We ran DFT (r2SCAN) on Fe2Pd3CuAl6 (P-3m1) and found that its unit cell volume is 160.8 Å³, its number of formula units Z is 1 and its volume per atom is 13.40 Å³.
When MgCd6S7 (R3m) is calculated with PET-OMat-S (machine-learned potential), the cell volume (hexagonal axes, Z = 3) is 1080 Å³.
We ran DFT (PBEsol) on MgHgS2 (Pmn21) and found that its unit cell volume is 175.3 Å³ and its number of formula units Z is 2.
We ran PET-OMat-S (machine-learned potential) on KC8 (P6/mmm) and found that its cell volume V (Z = 1) is 113.9 Å³.
When SiO2 (P6322) is calculated with rigid-ion Morse (force field) (remark: doubtful), the cell volume V (12 atoms) is 204.1 Å³.
When Sn4PbS2Se3 (Imm2) is calculated with DFT (r2SCAN), the cell volume V (Z = 2) is 541.5 Å³.
When Al5GaPAs2Sb3 (Cm) is calculated with DFT (PBEsol), the unit cell volume (24 atoms) is 610.4 Å³.
We ran DFT (r2SCAN) on YPtBi (F-43m) and found that its unit cell volume (12 atoms) is 301.5 Å³.